First-principles data

formula & space group & system & method & result \\
\hline
Co$_6$GeLa$_{12}$ & #204 & - & r²SCAN with spin–orbit coupling & magnetic anisotropy constant 0.058 MJ/m³; magnetic anisotropy energy 0.031 meV per magnetic atom \\
Ga$_2$S$_2$Se$_2$Sr & #66 & conduction electrons & r²SCAN with spin–orbit coupling & highest power factor over relaxation time (with a coefficient of at least 100 microvolt per K, 300 K) 2.8 ×10¹⁰ W/(m K² s); highest power factor over relaxation time (with a coefficient of at least 100 microvolt per K, 600 K) 17 ×10¹⁰ W/(m K² s) \\
TaSb$_2$(001)/MgTe$_2$O$_5$(001) interface & - & - & r²SCAN+rVV10 & shortest distance across 1.78 Å; interface dipole 1.07 eV \\
MnRuGe4 & I4/mcm & 99Ru Mössbauer spectrum & r2SCAN & isomer shift against Ru metal (Ru) -0.37 mm/s; quadrupole coupling (Ru) -0.03 mm/s; field gradient Vzz (Ru) -0.33 ×10²¹ V/m²; field gradient's asymmetry (Ru) 0.00 \\